Computed values

1. Hf$_2$ON$_2$ (I4/mmm): r2SCAN meta-GGA electron effective mass m$_n$* (density of states) 1.1 m0, CB effective density of states at room temperature 2.7e+19 cm⁻³, splitting between the lowest and second-lowest conduction bands 0.76 eV, effective hole mass 0.64 m0, hole DOS effective mass 5.2 m0, effective density of states in the valence band at room temperature 2.9e+20 cm⁻³
2. KInO$_2$ (P6$_3$/mmc): r2SCAN+D4 lowest zone-centre optic mode frequency (negative when imaginary) 55.13 cm⁻¹, average electronic part of the relative permittivity 3.598, direction-averaged n(0) 1.897, birefringence (n$_e$ − n$_o$) -0.161
3. Mg$_2$HfO$_4$ (Fd-3m), n-type conduction: HSE06 + SOC Seebeck coefficient α for a doping density of 1e+18/cm³ at 600 K -463 uV/K, Seebeck coefficient α for a doping density of 1e+19/cm³ at 600 K -268 uV/K, Seebeck coefficient α for a doping density of 1e+20/cm³ at 600 K -103 uV/K
4. fluorite-type PtSn$_2$ (Fm-3m), 3d5/2 core orbital of tin: HSE06 hybrid DFT core-electron binding energy (CEBE) measured from the Fermi level 482.68 eV
5. Ag2BeGeS4 (I-4): r2SCAN meta-GGA elastic tensor component C$_{11}$ 98.8 GPa, elastic tensor component C$_{12}$ 62.2 GPa, elastic tensor component C$_{13}$ 60.7 GPa, elastic tensor component C$_{33}$ 81.9 GPa, elastic tensor component C$_{44}$ 23.4 GPa, elastic tensor component C$_{66}$ 37.2 GPa
6. DyHgPb (F-43m): MS-B86bl cell volume per atom 29.5 Å³ per atom
7. Ba$_2$ErRuO$_6$ (Fm-3m), temperature: 600 K: r2SCAN meta-GGA Λ$_{median}$ of heat-carrying phonons 8.2 nm, median group velocity v$_g$ of the heat carriers 2.8 km s⁻¹, median relaxation time of heat-carrying phonons 4.0 ps
8. ScRhNiLi (F-43m): PBEsol+DMFT maximum long-time d-shell magnetic moment in the paramagnetic phase 0.047 Bohr magnetons, largest instantaneous d-electron local moment 1.100 Bohr magnetons, mass enhancement m*/m 1.127
9. Sr2Pd6As3 (P-62m): r2SCAN meta-GGA Tc with μ* = 0.10 0.00 K, Tc with μ* = 0.16 0.00 K
10. beta-Si3N4 (P63/m), Si on N's site next to interstitial O: HSE06 hybrid DFT (remark: Si_N–O_i(+1) can rearrange into a lower defect; the host may rearrange around Si_N–O_i(+1); Si_N–O_i can rearrange into a lower defect) total magnetic moment in charge state +1 0 Bohr magnetons
11. hexagonal gallium monotelluride (P6$_3$/mmc), +2.4% strain applied along the [1-100] axis: DFT-LDA mean density of states in a window of roughly ±0.2 eV centred on E$_F$ 0.021 states/eV per atom, E$_{strain}$ 3.559 meV atom⁻¹, uniaxial normal stress (compression negative) 1.612 GPa
12. NiAlCrO$_4$ (P4$_1$): r2SCAN+U shifted to the HSE06 gap static refractive index n(0) 1.97, electronic part of the relative permittivity (ε$_{el}$) 3.89, index of refraction at 589 nm 2.02, birefringence Δn at long wavelengths 0.004, optical anisotropy Δn (589 nm) 0.006, Abbe value 30
13. YPd$_9$Al$_2$ (P4/mmm): r2SCAN meta-GGA Y 4d PDOS per atom integrated over occupied states 2.0, occupied Y 4d band center relative to the Fermi level -2.69 eV, Pd 4d PDOS per atom integrated over occupied states 9.3, occupied Pd 4d band center relative to the Fermi level -2.73 eV, Al 3p PDOS per atom integrated over occupied states 1.9, occupied Al 3p band center relative to the Fermi level -3.90 eV
14. ZnCo$_4$O$_8$ (C2/m), temperature: 600 K: r2SCAN+U lattice contribution to the thermal conductivity along a within one grain of size 100 nm 6.1 W m⁻¹ K⁻¹, intragrain lattice thermal conductivity along b for a grain size of 100 nm 6.7 W m⁻¹ K⁻¹, intragranular κ$_{lat}$ along the c axis (grain size 100 nm) 2.6 W m⁻¹ K⁻¹
15. Cs$_2$HgNbCl$_6$ (C2/m): r2SCAN+rVV10 ΔE$_{hull}$ 114 meV atom⁻¹, atomization energy per atom 3.43 eV atom⁻¹, ρ 3.40 g/cm^3, formation energy per atom including spin-orbit coupling -1.728 eV atom⁻¹
16. film of bcc Li(110) on tetragonal AlInP$_2$(100) [zincblende (110)]: r2SCAN+rVV10 with HSE06 band edges (remark: this method failed a lab check: a barrier's change between two metals on one substrate) electron barrier height 0.596 eV, hole barrier height 1.59 eV
17. Cu$_6$CoO$_8$ (Fm-3m): r2SCAN+U ρ 5.18 g/cm^3
18. BaP$_3$ (C2/m), $\mathrm{Ge_{P}}$ defect, lattice site 4i, frac. coords [0.41, 0, 0.02]: r2SCAN+rVV10 with HSE06 band edges ZPL of the conduction-band-to-defect transition (initial charge state 0) 0.69 eV, reorganization energy for electron capture by the q = 0 defect 0.24 eV, ⟨ħω⟩ (e⁻ capture, initial q = 0) 28 meV, lower limit of the Huang-Rhys parameter for electron capture at q = 0 8.6, classical barrier for electron capture by multiphonon emission at a center of charge 0 0.21 eV, E$_{em}$ (radiative e⁻ capture, initial charge 0) 0.45 eV
19. P63mc InN(11-20) on P-4m2 InGaP2(100) [zincblende (110)]: r2SCAN+rVV10 with HSE06 band edges ΔE$_v$ (InN relative to InGaP$_2$) -0.54 eV, ΔE$_c$ (InN relative to InGaP$_2$) -1.64 eV
20. Hf$_6$CuSb$_2$ (P-62m): r2SCAN meta-GGA shear modulus 70.7 GPa, Young's modulus E 179 GPa, Poisson's ratio ν 0.27, ρ 12.3 g/cm^3, B 128 GPa, universal anisotropic index 0.34
21. LaHI2 (P63/mmc): optB88-vdW E$_{form}$ -1.72 eV atom⁻¹
22. BiAlSe$_2$ (R-3m): r2SCAN+rVV10 bare Drude plasma energy 4.60 eV, smallest principal Drude plasma energy ħω_p 0.72 eV, ħω of the lowest plasmon 1.73 eV, interband transition threshold 1.21 eV, spectral width of the transmission window above the plasmon 0.00 eV, absorptance averaged over the solar spectrum in the opaque limit 50 %
23. Sr4AsSe2 (Cmcm): r2SCAN+rVV10 number of electrons per f.u. not assigned to any atom 0.30
24. Al$_2$P$_2$Se$_6$ (R3): r2SCAN+rVV10 electron effective mass m$_n$* (density of states) 0.39 m0, CB effective density of states at room temperature 6.1e+18 cm⁻³, splitting between the lowest and second-lowest conduction bands 1.13 eV, effective hole mass 0.66 m0, hole DOS effective mass 4.3 m0, effective density of states in the valence band at room temperature 2.2e+20 cm⁻³